Bi$_2$SnIn$_2$ (31-1) surface in C2/m, terminated by Bi2SnIn2 over Bi2SnIn2 / r2SCAN+rVV10 / isotropic surface stress f (tensile positive): 0.5 N/m
epsilon-SnAg$_3$ (010) surface, terminated by half a plane of AgSn over 2 Ag / DFT (r2SCAN) / isotropic surface stress f (tensile positive): 0.8 N/m